Formula	Symmetry	Method	Remark	Result
HfLuNiRe	F4̄3m	r²SCAN	-	cell volume (Z = 4) 277.9 Å³
ZnNi3S4	C2	r2SCAN+rVV10	-	unit-cell volume 272.8 Å³; number of formula units Z 2
Y2Ni2Sn	Immm	r²SCAN	-	unit-cell volume 198.4 Å³; number of atoms in the cell 10; volume per atom 19.84 Å³
trirutile O₆Ta₂V	-	r²SCAN	-	unit cell volume (Z = 2) 207.5 Å³
Al₂GaInS₆	R3	SevenNet-0+D3(BJ) (machine-learned potential)	-	volume of the unit cell (hexagonal axes) 548.3 Å³; number of atoms in the cell 30; volume per atom 18.28 Å³
AsCuMg	P6₃mc	PET-OMat-S (machine-learned potential)	-	unit-cell volume (Z = 2) 100.6 Å³
alpha-OTi	-	GFN1-xTB (tight binding)	doubtful: it relaxed to a cell whose proportions differ from the given one's by over 8%	unit cell volume (20 atoms) 215.8 Å³; volume per atom 10.79 Å³
Al₂NP	P3̄m1	LDA	-	conventional cell volume 130.4 Å³; number of atoms in the cell 8